crystal & space group & method & unit cell volume (Z = 4) [Å³] \\
\hline
Sc₂CoSiGe & C2/m, no. 12 & r2SCAN & 326.7 \\